| crystal | functional | log10(J_G) [A/cm²] |
|---|---|---|
| WC electrode on a HfO2/SiO2 bilayer (2.8 nm/0.4 nm) with an oxygen plane containing 1 nitrogen and a contact plane containing 2 molybdenum and 2 platinum | Tsu-Esaki tunnelling with the PBEsol/HSE06 barrier and PBEsol band mass | -10.7 |